Calculated properties

With DFT-PBEsol, we obtain for InNbS₂ (P-6m2, No. 187) a formation energy of -0.96 eV atom⁻¹.
Calculations on K2YIO6 (Fm-3m) with DFT-PBE yield a formation energy of -1.67 eV atom⁻¹.